Calculated properties

Formula, Symmetry, Functional, Remark, Result
Ba-Pt-Ga compound Ba2PtGa, R3m, r2SCAN+rVV10, the magnetic order is undecided, magnetic moment 0.77 μB per formula unit
tetragonal MnV2O4, I41/a, r2SCAN+U, -, magnetic moment 1.00 μB per formula unit
Gd2ZnO4, C2/m, DFT-r2SCAN, -, magnetic moment 0.00 μB per formula unit
Ba2TaO3N, I4mm, DFT-r2SCAN, -, magnetic moment 0.00 μB/formula unit
sodium hexachloroplumbate, P-31m, r2SCAN+rVV10, -, magnetic moment 0.00 μB/formula unit
Ca-Mg-Ag compound CaMgAg, Pnma, DFT-r2SCAN, -, magnetic moment 0.00 μB per formula unit
chromium aluminum indium selenide (Cr2AlInSe6), Cm, r2SCAN+rVV10, another spin order may be lower, net moment per formula unit 6.0 μB
actinium thorium silicide (AcThSi4), P6/mmm, r2SCAN+rVV10, -, total spin moment 0.00 μB/formula unit
V6SiC3, P21/m, DFT-r2SCAN, -, total spin moment 0.00 μB/formula unit
potassium copper chloride (K4CuCl5), C2/m, r2SCANh, -, magnetic moment 0.00 μB/formula unit
L12-ordered Fe3Pd, -, DFT-r2SCAN, -, magnetic moment 9.20 μB per formula unit
RhGeTe, Pbca, DFT-r2SCAN, -, net magnetic moment 0.00 μB/formula unit